LaTaN2S [P4mm] was studied in DFT (r2SCAN), where its formation energy from the elements equals -1.69 eV atom⁻¹.
Hf₂Te₃ [P2₁/m] was studied in r2SCAN+rVV10, where its percentage of solar radiation absorbed by an opaque slab equals 59 %, its VLT (10 nm film) equals 43 %, its width of the hyperbolic region equals 0.00 eV and its average interband ε₂ between 800 and 2500 nm equals 23.
Within HSE06+SOC, positive charge carriers (holes) in PdSeO₃ [C2/m] is found to have a S (900 K, doping 1e+18 cm⁻³) of 756 uV/K, a S (900 K, doping 1e+19 cm⁻³) of 557 uV/K, a S (900 K, doping 1e+20 cm⁻³) of 359 uV/K and a S (900 K, doping 1e+21 cm⁻³) of 167 uV/K.
Ca₂Ta₂O₆F [Fd3̄m] was studied in DFT (r2SCAN), where its total magnetic moment per atom equals 0.09 μ_B/atom.
Within r2SCAN+SOC, positive charge carriers (holes) in VFeRuAl [F4̄3m] (remark: The undoped crystal's own electrons and holes change the coefficient by 10 μV/K or more up to 10²⁰ per cm³ at 300 K, up to 10²¹ at 600 K and up to 10²¹ at 900 K, and the second set's often at heavier doping and lower temperature too. Those values, of which some even have their sign reversed, hang on the overlap, and on giving electrons and holes the same relaxation time. HSE06 gives these bands a gap of 0.71 eV) is found to have a S (600 K, doping 1e+18 cm⁻³) of -8 uV/K, a S (600 K, doping 1e+19 cm⁻³) of -7 uV/K, a S (600 K, doping 1e+20 cm⁻³) of 7 uV/K and a S (600 K, doping 1e+21 cm⁻³) of 71 uV/K.
C₅H₄As₂O₃Se₂ [P1̄] (at 2 GPa) was studied in r2SCAN+D4, where its atomic volume equals 13.5 Å³ per atom.
Within r2SCAN shifted to the HSE06 gap, AuSiAs [R3m] is found to have a computed energy difference ΔE (absorption onset minus band gap) of 0.63 eV, a photon energy hν at the 10 per micron onset of direct absorption of 2.29 eV, an absorption coefficient at 589 nm from direct transitions of 6.4 per μm and a theoretical maximum power conversion efficiency of a 0.5 μm thick solar cell from direct absorption of 14.2 %.
Within r2SCAN+rVV10, C₆H₇BrN₂O₃Pb [P2₁/c] is found to have a hole density-of-states effective mass of 1.6 m_0, a VB effective density of states at 300 K of 5.1e+19 per cm³ and a splitting of the top two valence bands of 0.00 eV.
BaGe4O9 [C2] was studied in derived from HSE06, and from the study of self-trapping (r2SCAN, with the carrier's self-interaction removed), with any spin-orbit correction, where its computed conduction band minimum relative to the small hole polaron level, with any spin-orbit correction to Eg equals 2.40 eV.
Within r2SCAN+rVV10, C₁₂H₈Cl₂FeO₄S₈ [P1̄] is found to have a G of 7.3 GPa, a modulus of elasticity of 19.0 GPa, a negative ratio of transverse to axial strain of 0.31, a crystal density of 2.04 g/cm³, a B of 15.2 GPa and a universal anisotropic index of 4.0.
Within hybrid DFT (HSE06), Au₂Cu [I4/mmm] is found to have an average DOS within approximately ±0.2 eV of the Fermi level of 0.240 states/eV per atom and a mean Fermi velocity ⟨vF⟩ of 12.99 10⁵ m/s.
Within r2SCAN+SOC, conduction-band electrons in La₂Hf₂O₇ [Cmc2₁] is found to have a maximum S²σ/τ at 300 K of 7.2 ×10¹⁰ W/(m K² s), a maximum S²σ/τ at 600 K of 11 ×10¹⁰ W/(m K² s) and a maximum S²σ/τ at 900 K of 14 ×10¹⁰ W/(m K² s).